Co5FeZr6 in Cmmm was studied in DFT-HSE06, where its net magnetic moment equals 5.28 μB per formula unit.
Sc2MnIr2Sn in P-3m1 was studied in r2SCAN+rVV10 (remark: another spin order may be lower), where its net magnetic moment equals 4.20 μB per formula unit.
Sc5FePo6 in P-31m was studied in rev-vdW-DF2 (remark: not the ground state), where its net magnetic moment equals 3.02 μB per formula unit.
Within HSE06+D3, ThRhSb in F-43m is found to have a net magnetic moment of 0.00 μB per formula unit.